Cu-Ni-In compound Cu2NiIn (space group C2/m, no. 12), NM calculation by r²SCAN -> volume per atom 14.1 Å³ per atom
potassium lanthanum hafnium oxide KLaHf2O6 (space group Amm2, no. 38) by PBEsol -> conduction-band effective mass 0.62 m₀
LaCuSe2 (space group P21/c), at 300 K by r2SCAN+rVV10 -> phonon frequency below which 50% of the heat is carried for a grain size of 100 nm 45 cm-1, phonon frequency below which 90% of the heat is carried for a grain size of 100 nm 130 cm-1
Cr-Rh-Pt compound Cr2RhPt (space group I-4m2, no. 119) by r²SCAN -> Cr 3d partial density of states at the Fermi level per eV per Cr atom 1.06, Rh 4d partial density of states at the Fermi level per eV per Rh atom 1.06, Pt 5d partial density of states at the Fermi level per eV per Pt atom 0.54
Y-Cu-Bi compound Y5Cu2Bi (space group I4/mcm, no. 140) by r²SCAN -> optical reflectivity R at 450 nm 34 %, optical reflectivity R at 550 nm 41 %, optical reflectivity R at 633 nm 53 %, optical reflectivity R at 650 nm 54 %
Sc-Os-Ru-Co compound Sc4Os3Ru3Co2 (space group R-3m, no. 166), superlattice with 2/2 periodicity by PBEsol -> volume per atom 15.3 Å³ per atom
Sr6As3P (space group P21/c, no. 14) by r2SCAN+rVV10 -> electron m* (∥ b) 0.22 m₀, me* perpendicular to that axis 0.21 m₀
KZnBr3·2H2O (space group P21/c, no. 14) by r²SCAN -> elastic constant C11 25.6 GPa, elastic constant C12 9.7 GPa, elastic constant C13 7.8 GPa, elastic constant C22 23.2 GPa, elastic constant C23 9.8 GPa, elastic constant C33 22.8 GPa
strontium calcium antimonide Sr3CaSb2 (space group Immm, no. 71) by r2SCAN+rVV10 -> modulus of elasticity in shear 25.0 GPa, Young's modulus (Y) 59.7 GPa, Poisson's ratio (μ) 0.19, mass per unit volume 4.23 g cm⁻³, K 31.8 GPa, universal anisotropy 0.19
Cs2ZrTe3O12 (space group R-3m) by r²SCAN -> electric field gradient Vzz at Cs -1.46 ×10²¹ V/m², electric field gradient asymmetry η at the cesium nucleus 0.00, magnitude of the Cs quadrupole coupling constant 0.121 MHz, highest ν_NQR(Cs) 0.026 MHz, electric field gradient Vzz at Zr -6.43 ×10²¹ V/m², electric field gradient asymmetry η at the zirconium nucleus 0.00
aluminum rhodium selenide Al2RhSe5 (space group Pmn21, no. 31) by r2SCAN+rVV10 -> heat of formation -0.74 eV per atom
a-B13Cr9Fe78 by r²SCAN (remark: a learned potential made the glass) -> dens. 7.34 g cm⁻³
strontium palladium copper silicide SrPdCu2Si (space group Imm2, no. 44) by r²SCAN -> unscreened Drude plasma energy 4.63 eV, minimum unscreened plasma energy over polarizations 3.91 eV, position of the lowest plasmon resonance 12.63 eV, negative of the ratio of the real to the imaginary part of the permittivity at 633 nm 0.39, αs (opaque sample) 40 %, visible light transmittance of a 10 nm film 32 %
Ag2MgSiS4 (space group I-4), Ag on Mg's site by r2SCAN with HSE06 band edges (remark: further charges may be stable) -> number of singly occupied orbitals in the 0 charge state 1, number of singly occupied orbitals in the -1 charge state 0.00
Ir-Ga-Al compound Ir2GaAl (space group P4/mmm, no. 123), constrained to the Co2GaAl lattice by r²SCAN -> mean nearest-neighbor separation 2.448 Å, average distance from the Ir site to its 8 nearest neighbors 2.453 Å
Zr-Rh-Zn compound ZrRhZn2 (space group Pmmn, no. 59) by r²SCAN -> interband ε2 at 0.5 eV 18, interband ε2 at 0.75 eV 13, interband ε2 at 1 eV 13, interband ε2 at 1.25 eV 25, interband ε2 at 1.5 eV 28, interband ε2 at 2 eV 24